## Cs2MnNbSe4 (Fddd)
r2SCAN+rVV10 results
nearest-neighbour Nb–Se distance: 2.45 angstrom
nearest-neighbour Mn–Se distance: 2.51 angstrom
nearest-neighbour Cs–Se distance: 3.66 angstrom

## Sc4Ru2In5 (P2/m)
r2SCAN results
nearest-neighbour Sc–Ru distance: 2.59 angstrom
nearest-neighbour Ru–In distance: 2.81 angstrom
In–In nearest-neighbor distance: 2.98 angstrom

## RuAuZn2 (P4/mmm)
r2SCAN results
nearest-neighbour Au–Zn distance: 2.66 angstrom
nearest-neighbour Ru–Zn distance: 2.66 angstrom

## YbPdAs (No. 189)
r2SCAN results
nearest-neighbour Pd–As distance: 2.67 angstrom
nearest-neighbour Yb–As distance: 2.88 angstrom

## Tl2HgCl4 (No. 55)
r2SCAN+rVV10 results
nearest-neighbour Hg–Cl distance: 2.53 angstrom
nearest-neighbour Tl–Cl distance: 3.16 angstrom

## Rb2BiWO4(PO4) (No. 73)
r2SCAN results
nearest-neighbour P–O distance: 1.54 angstrom
nearest-neighbour W–O distance: 1.77 angstrom
nearest-neighbour Bi–O distance: 2.37 angstrom
nearest-neighbour Rb–O distance: 2.84 angstrom

## ScPt6Cu (No. 123)
r2SCAN results
nearest-neighbour Pt–Cu distance: 2.74 angstrom
Pt–Pt nearest-neighbor distance: 2.74 angstrom
nearest-neighbour Sc–Pt distance: 2.77 angstrom

## NbMn4Ga (No. 216)
r2SCAN results
Mn–Mn nearest-neighbor distance: 2.40 angstrom
nearest-neighbour Mn–Ga distance: 2.84 angstrom
nearest-neighbour Nb–Mn distance: 2.85 angstrom

## Mg16Al12Ge (No. 8)
r2SCAN results
Al–Al nearest-neighbor distance: 2.66 angstrom
nearest-neighbour Al–Ge distance: 2.72 angstrom
nearest-neighbour Mg–Al distance: 2.84 angstrom
Mg–Mg nearest-neighbor distance: 3.02 angstrom

## MoOCl2 (molybdenum oxydichloride) (No. 8)
r2SCAN+U+rVV10 results
nearest-neighbour Mo–O distance: 1.89 angstrom
nearest-neighbour Mo–Cl distance: 2.46 angstrom

## Y2MgMnC (P4/mmm)
r2SCAN results
nearest-neighbour Mn–C distance: 1.98 angstrom
nearest-neighbour Y–C distance: 2.53 angstrom
nearest-neighbour Y–Mg distance: 3.22 angstrom

## Y4BiSe3 (Cmmm)
r2SCAN+rVV10 results
nearest-neighbour Y–Se distance: 2.83 angstrom
nearest-neighbour Y–Bi distance: 3.05 angstrom

## C14H9ClN4O2 (No. 4)
r2SCAN+rVV10 results
nearest-neighbour C–H distance: 1.08 angstrom
nearest-neighbour O–N distance: 1.22 angstrom
N–N nearest-neighbor distance: 1.30 angstrom
nearest-neighbour C–N distance: 1.35 angstrom
C–C nearest-neighbor distance: 1.38 angstrom
nearest-neighbour C–Cl distance: 1.73 angstrom

## Mn2SnBr6 (No. 12)
r2SCAN+U+rVV10 results
nearest-neighbour Mn–Br distance: 2.69 angstrom
nearest-neighbour Sn–Br distance: 2.96 angstrom

## RbAlO2 (rubidium aluminate) (No. 227)
r2SCAN results
nearest-neighbour Al–O distance: 1.74 angstrom
nearest-neighbour Rb–O distance: 3.33 angstrom

## CaAlAs (No. 63)
r2SCAN results
nearest-neighbour Al–As distance: 2.57 angstrom
nearest-neighbour Ca–As distance: 3.01 angstrom